Calculated properties

SrPt4ZnSb (R-3) by r²SCAN → shear modulus 45.7 GPa, Young's modulus 124 GPa, Poisson's ratio 0.36, calculated density 13.5 g/cm³, bulk modulus of elasticity 147 GPa, universal anisotropy factor A_U 1.1
non-crystalline Al0.61Zr0.32Nb0.07O1.73 by r2SCAN with HSE06's shift (remark: a learned potential made the glass) → computed optical band gap (Tauc) 4.664 eV, n at 633 nm 1.920
PtPd2Li (P4/mmm) by PET-MAD-S 1.6 (machine-learned potential) → elastic constant C44 81.66 GPa, Poisson's ratio (Hill) 0.343, polycrystalline longitudinal sound velocity 4.174 km s⁻¹, v_t (polycrystal) 2.039 km s⁻¹, Debye temperature Θ_D from the average sound velocity 280.8 K
non-crystalline gallium-oxygen (40 at.% Ga and 60 at.% O), Ti substitutional on Ga (Ti_Ga) by HSE (remark: this method failed its lab check; a learned potential made the glass; often metastable) → SD of the (+1/0) level above E_V over sites 0.17 eV
Ga4SiO8 (C2/m) by r²SCAN → electron effective mass m_e* along the b direction 0.30 m_0, electron effective mass along a direction 17° from [001] 0.31 m_0, electron effective mass at 17° from the normal to the bc plane 0.37 m_0
Ni5SiSe2 (I4/mmm) by r2SCAN+rVV10 → shear modulus 47.6 GPa, Young's modulus 114 GPa, Poisson's ratio 0.20, calculated density 7.13 g/cm³, bulk modulus of elasticity 55.6 GPa, universal anisotropy factor A_U 1.4
GeO2 (Pa-3) by r²SCAN → enthalpy of formation -1.58 eV/atom [observed: GeO2 (phase not stated): formation enthalpy -2.004 eV/atom (298 K)]
SmBS3 (Pna2_1) by r²SCAN (remark: signs depend on the cell's orientation) → piezoelectric coefficient d15 -8.5 pC/N, piezoelectric coefficient d24 -2.0 pC/N, piezoelectric coefficient d31 -1.5 pC/N, piezoelectric coefficient d32 -2.4 pC/N, piezoelectric coefficient d33 1.6 pC/N
Li2CdZnGa6As8 (Pmm2) by r2SCAN+rVV10 → mean atomic volume 21.2 Å3/atom
Sc2CHF (P3m1) by r²SCAN → average QTAIM atomic volume of Sc 9.5 Å3, average QTAIM atomic volume of C 17.1 Å3, average QTAIM atomic volume of H 8.6 Å3, average QTAIM atomic volume of F 12.7 Å3
Hf3Pt12Ga (P4/mmm) by r²SCAN → real part of the relative permittivity at 633 nm 16, ε_2 at 633 nm 41
Ti2PtZn2 (I4/mmm) by r²SCAN → volume scaling exponent of the magnetic moment 0.88, bulk modulus of elasticity 136 GPa
SrCaGe (Pnma) by diffusion Monte Carlo on cohesion (with LDA's fixed nodes) → DMC atomization energy per atom 3.15 eV/atom
TiBiO3 (Pm-3m) by GGA-PBEsol (remark: without LO-TO splitting) → highest-frequency Γ mode without LO–TO splitting 540 cm^-1
gallium(III) nitride, N-S pair (N_i–S_N) by HSE (remark: S_N–N_i(+4) has rearranged away from the named sites; S_N–N_i(+4) may not be converged) → spin magnetic moment in the +4 charge state 0 μB
CsNiAsF6 (C2) by r2SCAN+U shifted to the HSE06 gap → direct optical absorption onset E_onset at 1 μm⁻¹ 5.21 eV, computed onset–gap separation (E_onset − E_gap) 0.03 eV, direct optical absorption onset E_onset at 10 μm⁻¹ 6.66 eV, direct optical absorption coefficient α at λ = 589 nm 0.00 per μm, ideal solar cell efficiency for a 0.5 μm thick absorber with direct absorption only 0.0 %